Computed values

compound & symmetry & theory & result \\
\hline
CaBeI$_{4}$ & Pnma, no. 62 & r2SCAN+rVV10 & magnetic moment per formula unit 0.00 μB \\
mottramite (lead copper vanadate hydroxide) & - & DFT (r2SCAN) & total magnetic moment 0.00 μB per formula unit \\
MnBSbO & Pmc2$_{1}$, no. 26 & DFT (r2SCAN) & net magnetic moment 0.00 μB per formula unit \\
Zr$_{3}$SeS & P4/nmm, no. 129 & r2SCAN+D4 & total magnetic moment 0.00 μB per formula unit \\
Ag2Au2SiSe4 & C2 & r2SCAN+rVV10 & net magnetic moment 0.00 μB/formula unit \\
Zn$_{2}$GaPN$_{4}$ & I-4, no. 82 & r2SCANh & total spin moment 0.00 μB/formula unit \\
MnNi$_{14}$Cu & P4/mmm, no. 123 & DFT (r2SCAN) & net moment per formula unit 13.35 μB \\
CaTi2O2N2 & R-3m & rev-vdW-DF2 & net magnetic moment 0.00 μB/formula unit \\